PET-OMAD-S (machine-learned potential) gives Ta2Ti2CN (P3m1) a lowest optical phonon at the zone centre (negative if imaginary) of 53.47 cm⁻¹.
r²SCAN+rVV10 gives MoV$_2$S$_6$ (No. 148) (on the lattice of MoSn2S6) a lowest optical phonon at the zone centre (negative if imaginary) of -145.1 cm⁻¹.
vdW-DF-cx gives Cu2GaAlSe4 (I-42m) a lowest optical phonon at the zone centre (negative if imaginary) of 44.55 cm⁻¹.